First-principles data

Task: estimate the TM result for D03 Fe3Al.
Answer: unit cell volume (Z = 4) 183.2 Å³

Task: estimate the r²SCAN+rVV10 result for CoTeO4 (I41md).
Answer: unit cell volume (24 atoms) 263.8 Å³